Simulation summary

With r²SCAN, we obtain for Pr₄O₄Se₃ (No. 38) an average electron effective mass of 0.27 m_e.

Calculations on an Al₂Pt₃Zr(10-14) slab (No. 194) (Pt-terminated, with Al and Pt beneath) with r²SCAN yield an E_surf of 1.86 J/m².